Task: estimate the r²SCAN result for Al2(NH)(NH2)N [P2_1].
Answer: magnetic moment 0.00 μB per formula unit

Task: estimate the HSEsol result for Sn3WO6 [C2/c].
Answer: magnetic moment per formula unit 0.00 μB

Q: What does r²SCAN give for La2Au2In [P4/mbm]?
A: The total magnetic moment is 0.00 μB/formula unit.

Q: What does r2SCAN+U give for Cu3CdFe4O12 [Im-3]?
A: The net magnetisation is 0.00 μB per formula unit.

Task: estimate the HSE06 result for Cu2ZnSiTeS3 [Cm].
Answer: total spin moment 0.00 μB per formula unit

Task: estimate the r²SCAN result for Sr2NiTaO6 [C2/m].
Answer: net moment per formula unit 0.00 μB

Task: estimate the PBE result for BAsO3 [P2_1/c].
Answer: net moment per formula unit 0.00 μB

Task: estimate the r2SCAN+rVV10 result for Pt2Ga2Al [P-3m1].
Answer: net magnetic moment 0.00 μB per formula unit

Q: What does r²SCAN give for Li3Cu2F7 [Cmc21]?
A: The magnetic moment per formula unit is 0.00 μB.

Task: estimate the PBEsol result for PrYO2 [R-3m] (remark: another spin order may be lower).
Answer: magnetic moment 2.09 μB per formula unit

Task: estimate the PBE result for Pb2CaFeO4 [Pmmm] (remark: another spin order may be lower).
Answer: total spin moment per formula unit 3.24 μB

Q: What does r²SCAN give for Sr3BiI3 [Pm-3m]?
A: The total magnetic moment is 0.00 μB per formula unit.

Task: estimate the r2SCAN+U result for GdVF6 [Fm-3m].
Answer: net moment 5.00 μB/formula unit

Task: estimate the r2SCAN+rVV10 result for SrCaAlGeO6 [F-43m].
Answer: total magnetic moment per formula unit 0.00 Bohr magnetons

Task: estimate the PBEsol result for Dy2Pt2BiSb [P-4m2] (remark: another spin order may be lower).
Answer: net moment per formula unit 9.70 μB

Task: estimate the r²SCAN result for Zr2TcIn [P4/mmm].
Answer: total magnetic moment per formula unit 0.00 Bohr magnetons

Task: estimate the r²SCAN result for Ti2ReIr [P4/mmm].
Answer: magnetic moment 0.00 μB/formula unit

Task: estimate the r²SCAN result for pyrochlore lutetium dititanate.
Answer: total spin moment 0.00 μB/formula unit

Q: What does r2SCAN+rVV10 give for Na16Hg3Te8 [R-3m]?
A: The net magnetic moment is 0.00 μB per formula unit.

Task: estimate the r²SCAN result for HfGa2 [I4_1/amd].
Answer: net moment 0.00 μB/formula unit

Q: What does PBEsol give for Nb2WB2 [P4/mbm]?
A: The net magnetic moment is 0.00 μB/formula unit.

Q: What does PBEsol give for Mn6SiSnC2 [P4/mmm] (remark: another spin order may be lower)?
A: The magnetic moment per formula unit is 5.63 μB.

Q: What does HSE06+D3 give for SnSb2Te4 [R-3m]?
A: The total spin moment is 0.00 μB per formula unit.

Q: What does r2SCAN+D4 give for CClF3 (Freon 13) [Cmc2_1]?
A: The magnetic moment is 0.00 μB/formula unit.